At the r2SCAN+rVV10 level, trigonal Bi₆SnIn₂Ba₃ [No. 164] shows a shear modulus of 8.5 GPa, a Young's modulus of 23.2 GPa, a Poisson ratio of 0.37, a density of 7.63 g/cm³, a hydrostatic bulk modulus of 29.7 GPa and a universal anisotropy index of 1.4.
At the r2SCAN + spin-orbit coupling level, SrCuInS3 [P21/m] (remark: The undoped crystal's own electrons and holes change the coefficient by 10 μV/K or more up to 10¹⁸ per cm³ at 900 K, and the second set's often at heavier doping and lower temperature too. Those values hang on the gap, and on giving electrons and holes the same relaxation time. r2SCAN usually makes a gap too narrow. HSE06 gives these bands a gap of 1.67 eV) shows a undoped Seebeck coefficient with scattering by density of states (600 K) of -761 μV/K and a undoped Seebeck coefficient with scattering by density of states (900 K) of -471 μV/K.